r²SCAN+rVV10 shifted to the HSE06 gap predicts that C10H12Cl2N2Si (space group #15) has an E_onset (direct absorption, α = 1/μm) of 4.60 eV, a theoretical absorption threshold measured from the band-gap energy of 0.02 eV, an E_onset (direct absorption, α = 10/μm) of 5.20 eV, a linear absorption coefficient (direct transitions, 589 nm) of 0.00 per μm and a theoretical maximum power conversion efficiency of a 0.5 μm thick solar cell from direct absorption of 0.0 %.